Computed values

[r²SCAN+SOC] copper mercury aluminum telluride CuHg2AlTe4 (space group Pmn2_1, no. 31) (remark: The undoped crystal's own electrons and holes change the coefficient by 10 μV/K or more up to 10¹⁸ per cm³ at 600 K and up to 10¹⁹ at 900 K, and the second set's often at heavier doping and lower temperature too. Those values, of which some even have their sign reversed, hang on the gap, and on giving electrons and holes the same relaxation time. r2SCAN usually makes a gap too narrow. HSE06 gives these bands a gap of 0.80 eV): Seebeck coefficient α at 300 K without doping = -478 μV K⁻¹, Seebeck coefficient α at 600 K without doping = -261 μV K⁻¹, Seebeck coefficient α at 900 K without doping = -191 μV K⁻¹
[r2SCAN] VPt8 intermetallic (space group I4/mmm, no. 139), (301)-oriented surface: E_surf = 1.83 J m-2
[r2SCAN] Ba2PtAu3 intermetallic (space group Pmm2, no. 25): mean ε2 over 800–2500 nm (interband only, no Drude term) = 9.4
[r2SCAN] titanium rhodium germanide Ti2Rh3Ge (space group Cmmm, no. 65): formation energy from the elements = -0.74 eV/atom
[r2SCAN] FeSc2GeSi (space group C2/m, no. 12): V/N = 16.8 Å³/atom
[optB88-vdW] Mo2WVSe5Te3 (space group Pm), at 1.5 GPa (remark: doubtful: the average over energy may be far from the value at the Fermi level itself, and can even change the other way): D(E) averaged from about 0.4 eV below to about 0.4 eV above EF = 0.410 states/eV per atom
[HSE06+SOC] K2LiN3H6 (space group P4_2/m, no. 84), p-type carriers (remark: The holes are so heavy that they may hop rather than move in bands, which the calculation assumes): peak relaxation-time-normalized power factor at 300 K = 4.6 ×10¹⁰ W/(m K² s), peak relaxation-time-normalized power factor at 600 K = 6.0 ×10¹⁰ W/(m K² s), peak relaxation-time-normalized power factor at 900 K = 6.0 ×10¹⁰ W/(m K² s)
[HSE06] A15 AuTa3, uniaxial strain ε = -0.5% along [001]: D(E) averaged from about 0.2 eV below to about 0.2 eV above EF = 1.091 states/eV per atom, strain energy = 0.502 meV per atom, σ_uniaxial (tensile > 0) = -1.837 GPa